At the PBE0 level, Li$_{2}$WO$_{4}$ (lithium tungsten oxide) (No. 227) shows a unit cell volume of 607.0 Å³ and a number of atoms in the cell of 56. According to MACE-MPA-0 (machine-learned potential), ZrTiN$_{2}$O (No. 9) has a cell volume V of 239.0 Å³ and a number of atoms in the cell of 20. According to r2SCAN meta-GGA, Ag$_{3}$Co$_{3}$Se$_{5}$S (No. 8) has a unit-cell volume (24 atoms) of 469.4 Å³. According to r2SCAN+U, AgCuRh$_{2}$O$_{4}$ (silver copper rhodium oxide) (No. 187) has a volume of the conventional unit cell of 97.92 Å³, a number of formula units Z of 1 and a volume per atom of 12.24 Å³. At the MACE-MPA-0+D3(BJ) (machine-learned potential) level, K$_{3}$NaTe$_{4}$O$_{10}$ (No. 6) shows a unit cell volume of 371.0 Å³ and a number of formula units Z of 1. At the r2SCAN meta-GGA level, Ag$_{4}$Sc intermetallic (No. 87) shows a cell volume (Z = 2) of 177.3 Å³ and a volume per atom of 17.73 Å³. At the GGA-PBEsol level, Li$_{2}$CdGeSe$_{2}$Te$_{2}$ (No. 5) shows a conventional cell volume (16 atoms) of 429.4 Å³. At the r2SCAN meta-GGA level, Ni$_{3}$Ir intermetallic (No. 71) shows a unit cell volume (8 atoms) of 92.56 Å³. At the GGA-PBEsol level, RbAuCdS$_{2}$ (rubidium gold cadmium sulfide) (No. 54) shows a cell volume V of 534.4 Å³ and a number of atoms in the cell of 20. According to GGA-PBEsol, bridgmanite (MgSiO$_{3}$) (No. 62) has a cell volume V of 163.8 Å³ and a number of atoms in the cell of 20. According to r2SCAN meta-GGA, BiTh$_{2}$N$_{2}$ (bismuth thorium nitride) (No. 139) has a unit cell volume of 234.2 Å³ and a number of formula units Z of 2. At the r2SCAN meta-GGA level, Sc9HfZr2 (Immm) shows a cell volume of 576.4 Å³ and a number of formula units Z of 2.